- CdI2-type germanium diiodide: a thermal average over PBEsol's bands (fitted to HSE06's, with spin-orbit coupling) valence-band conductivity effective mass based on HSE06 bands 1.009 m₀